DFT-r2SCAN predicts that Ce1 Rh3 (space group Pm-3m) has a λ of 0.32, a Σλ_ν/λ for the three lowest phonon branches (ν = 1–3) of 34 %, a superconducting transition temperature of 0.00 K, an anisotropic Tc of 0.12 K, a renormalized Sommerfeld coefficient γ0(1 + λep) of 9.8 mJ/(K² mol of formula units) and a N(EF) for both spins of 0.78 per eV per atom. In experiments on it, the Sommerfeld coefficient is 14 mJ/(mol K²) (AuCu3 type).
DFT-r2SCAN gives D023-ZrGa3 a λ of 0.27, a Σλ_ν/λ for the three lowest phonon branches (ν = 1–3) of 20 %, a superconducting transition temperature of 0.00 K, an anisotropic Tc of 0.00 K, a renormalized Sommerfeld coefficient γ0(1 + λep) of 2.5 mJ/(K² mol of formula units) and a N(EF) for both spins of 0.21 per eV per atom. Measurements on ZrGa3 (tetragonal, I4/mmm) find a Sommerfeld coefficient of 2.5 mJ/(mol K²).